Calculated properties

## YIrO$_5$ (yttrium iridium oxide) (C2/c, No. 15)
r²SCAN results
volume of the conventional unit cell (Z = 4): 388.4 Å³

## Ni$_2$W$_2$Si$_3$Ge (P4mm, No. 99)
WC results
volume of the conventional unit cell: 104.5 Å³
number of atoms in the cell: 8
volume per atom: 13.06 Å³

## K$_2$NaRbAg$_2$Bi$_2$ (Pm, No. 6)
BLYP results
volume of the conventional unit cell (8 atoms): 300.5 Å³
volume per atom: 37.56 Å³

## Mg$_2$ScTaN$_4$ (magnesium scandium tantalum nitride) (P2/m, No. 10)
r²SCAN results
volume of the conventional unit cell: 85.36 Å³
number of formula units Z: 1

## Ga$_4$AlAs$_5$ (gallium aluminum arsenide) (Imm2, No. 44)
r2SCAN+D3(BJ) results
volume of the conventional unit cell: 449.1 Å³
number of formula units Z: 2
volume per atom: 22.46 Å³

## CsCl-type TmZn
r²SCAN results
volume of the conventional unit cell (Z = 1): 42.52 Å³

## Er (P6$_3$/mmc, No. 194)
MACE-MPA-0 (machine-learned potential) results
remark: not the ground state
volume of the conventional unit cell (2 atoms): 61.09 Å³

## pyrite-type OsSe$_2$
vdW-DF-cx results
volume of the conventional unit cell: 212.2 Å³
number of formula units Z: 4

## SrPd$_3$P (strontium palladium phosphide) (P4mm, No. 99)
r²SCAN results
volume of the conventional unit cell: 94.45 Å³
number of formula units Z: 1
volume per atom: 18.89 Å³

## intermetallic LiPt$_2$Ga$_4$ (R-3m, No. 166)
r²SCAN results
volume of the conventional unit cell (hexagonal axes, Z = 3): 327.4 Å³

## TiGe$_3$Se$_6$ (R3, No. 146)
r2SCAN+rVV10 results
volume of the conventional unit cell (hexagonal axes): 723.6 Å³
number of atoms in the cell: 30

## intermetallic TaRhPt (P6$_3$/mmc, No. 194)
HSE06 results
volume of the conventional unit cell (6 atoms): 93.67 Å³

## monoclinic BaBiO$_3$ (C2/m, No. 12)
PBE results
volume of the conventional unit cell: 342.3 Å³
number of atoms in the cell: 20

## intermetallic AgZn$_5$ (F-43m, No. 216)
HSE12s results
volume of the conventional unit cell: 377.1 Å³
number of formula units Z: 4

## AgInGeTe$_2$S$_2$ (C2, No. 5)
PBEsol+D3 results
volume of the conventional unit cell (Z = 2): 379.8 Å³

## Be3HgS2Te2 (R3m)
PBEsol+D3(BJ) results
volume of the conventional unit cell (hexagonal axes): 483.8 Å³
number of formula units Z: 3
volume per atom: 20.16 Å³

## TaNb6Rh2 (C2/m)
r²SCAN results
volume of the conventional unit cell (18 atoms): 306.4 Å³
volume per atom: 17.02 Å³

## CsVN$_2$ (cesium vanadium nitride) (Fd-3m, No. 227)
optB88-vdW results
volume of the conventional unit cell: 587.9 Å³
number of atoms in the cell: 32
volume per atom: 18.37 Å³

## Y$_2$SnMoO$_8$ (yttrium tin molybdenum oxide) (I-4, No. 82)
HSE06 results
volume of the conventional unit cell (Z = 2): 298.8 Å³
volume per atom: 12.45 Å³

## ZrGeTe (P4/nmm, No. 129)
PBE results
volume of the conventional unit cell (6 atoms): 137.7 Å³

## NbPtGe (P-6m2)
SevenNet-l3i5 (machine-learned potential) results
volume of the conventional unit cell (Z = 1): 49.68 Å³

## Ba2Al4Si3Ge (P-4m2)
AM05 results
volume of the conventional unit cell: 216.6 Å³
number of formula units Z: 1
volume per atom: 21.66 Å³

## Co2Pt3O8 (C2/m)
r2SCAN+U results
volume of the conventional unit cell (26 atoms): 300.0 Å³

## CaRh$_3$SnGe (calcium rhodium tin germanide) (P-6m2, No. 187)
HSE06 results
volume of the conventional unit cell (6 atoms): 110.4 Å³
volume per atom: 18.41 Å³

## NbRu$_3$B (niobium ruthenium boride) (Pm-3m, No. 221)
PBEsol results
volume of the conventional unit cell (5 atoms): 65.44 Å³

## Cs5Te3 (I4/m)
r2SCAN+rVV10 results
volume of the conventional unit cell: 1525 Å³
number of atoms in the cell: 32
volume per atom: 47.66 Å³

## Ga$_7$As$_6$Sb (I-4m2, No. 119)
PBEsol results
volume of the conventional unit cell (Z = 2): 656.8 Å³

## Hf$_3$ZrS$_5$Te$_3$ (P3m1, No. 156)
r2SCAN+D3(BJ) results
volume of the conventional unit cell: 303.6 Å³
number of formula units Z: 1

## intermetallic Ta$_2$Al$_3$ (I4/mmm, No. 139)
PBEsol results
volume of the conventional unit cell (10 atoms): 163.7 Å³

## PaCF (R-3m, No. 166)
r²SCAN results
volume of the conventional unit cell (hexagonal axes, Z = 6): 265.3 Å³

## marcasite FeTe$_2$
r²SCAN results
volume of the conventional unit cell (Z = 2): 126.8 Å³

## HfSnZr$_2$O$_6$Se$_2$ (Fmm2, No. 42)
r²SCAN results
volume of the conventional unit cell: 754.9 Å³
number of atoms in the cell: 48